Simulation summary

According to GGA-PBEsol, tetragonal FePd<sub>2</sub>Zn (P4/mmm, #123) has a total spin moment of 3.32 μB per formula unit.